DFT results

With PBEsol, we obtain for ThCN [C2/m, no. 12] a volume of the conventional unit cell (12 atoms) of 197.6 Å³.
Calculations on ScNi4Al [Cmmm] with HSE12s yield a volume of the conventional unit cell of 155.1 Å³ and a number of atoms in the cell of 12.
Calculations on Cd3Ti2 [Fdd2, no. 43] with PBEsol yield a volume of the conventional unit cell of 748.3 Å³ and a number of atoms in the cell of 40.
With r2SCAN+rVV10, we obtain for AgGe2Te3 [Immm, no. 71] a volume of the conventional unit cell of 302.9 Å³ and a number of formula units Z of 2.
With r2SCAN+D3(BJ), we obtain for MoWS3Se [P3m1, no. 156] a volume of the conventional unit cell of 111.1 Å³ and a number of atoms in the cell of 6.
With r2SCAN+rVV10, we obtain for PdTl2Se2 [Cmmm, no. 65] a volume of the conventional unit cell (Z = 2) of 256.4 Å³.
Calculations on Al2Rh9Y5B2 [R-3m, no. 166] with r2SCAN yield a volume of the conventional unit cell (hexagonal axes, Z = 3) of 874.3 Å³ and a volume per atom of 16.19 Å³.
With LDA, we obtain for AlSe [R3m] a volume of the conventional unit cell (hexagonal axes, Z = 6) of 286.2 Å³.